Calculated properties

In–Ga–Zn–O glass (14.3 at.% In, 14.3 at.% Ga, 14.3 at.% Zn and 57.1 at.% O), Ga-on-Zn antisite, site average, EF = 0 at the valence band edge, reference phases: Ga (α), Zn (hcp) | r²SCAN (remark: the same calculation in HSE06 failed its lab check; a learned potential made the glass) | E_form for charge state +1: -2.43 eV
Al–N–O glass (42.9 at.% Al, 14.3 at.% N and 42.9 at.% O), O vacancy defect, averaged over sites, EF = E_VBM, relative to O2 molecules | HSE (remark: this method failed its lab check in oxides; a learned potential made the glass) | E_form for charge state +2: 0.03 eV | E_form for charge state +1: 3.45 eV | E_form for charge state 0: 5.99 eV | E_form for charge state -1: 10.71 eV | E_form for charge state -2: 15.31 eV
Hf–O glass (33.3 at.% Hf and 66.7 at.% O), Na substitutional on Hf, average over sites, Fermi level at the valence band maximum, μ_Na from bcc Na and μ_Hf from hcp Hf | r²SCAN (remark: the same calculation in HSE06 failed its lab check; a learned potential made the glass) | E_form for charge state -1: 10.63 eV | E_form for charge state -2: 11.81 eV | E_form for charge state -3: 12.46 eV